DFT results

formula, space group, system, method, result
MnO3Ti, "R3c, No. 161", at 300 kelvin, r2SCAN+U, lattice thermal conductivity 7.5 W/(m K); isotopically pure lattice thermal conductivity 7.5 W/(m K); lattice thermal conductivity in 100 nm grains 5.0 W/(m K); lattice thermal diffusivity 2.5 mm²/s; isochoric heat capacity 2.99 MJ/(m³ K); heat capacity weighted anharmonic linewidth percent of frequency 2.3
BaH2O14P4Si, "P-1, No. 2", at 300 kelvin, DFT-r2SCAN, lattice thermal conductivity (a) 3.6 W/(m K); lattice thermal conductivity (b) 2.9 W/(m K); lattice thermal conductivity (c) 1.6 W/(m K)
Mg2AsN3, Cmc21, at 600 K, DFT-r2SCAN, lattice thermal conductivity (a) 17 W/(m K); lattice thermal conductivity (b) 18 W/(m K); lattice thermal conductivity (c) 22 W/(m K)
AgAlBa2S4, "P21/c, No. 14", at 300 kelvin, r2SCAN+rVV10, lattice thermal conductivity 0.81 W/(m K); isotopically pure lattice thermal conductivity 0.81 W/(m K); lattice thermal conductivity in 100 nm grains 0.67 W/(m K); lattice thermal diffusivity 0.54 mm²/s; isochoric heat capacity 1.50 MJ/(m³ K); heat capacity weighted anharmonic linewidth percent of frequency 5.3